Computed values

DFT-r2SCAN run on TiSi2S4Br3 (Imma) finished: unit-cell volume = 1173 Å³, number of formula units Z = 4, volume per atom = 29.33 Å³